Simulation summary

moganite (SiO2) in C2/c, no. 15 was studied in r²SCAN, where its lowest optic-mode frequency ω_opt,min equals 63 cm^-1 and its width of the negative-permittivity region between 770 and 1250 cm⁻¹ equals 108 cm^-1.